Computed values

r2SCAN run on Ni1 Si1 Sr2 [Amm2] finished: energy above hull = 99 meV/atom, cohesive energy = 3.56 eV/atom, states at Fermi level = 0.43 per eV per atom, unenhanced Sommerfeld coefficient = 4.00 mJ/(mol K²), density = 4.00 g/cm³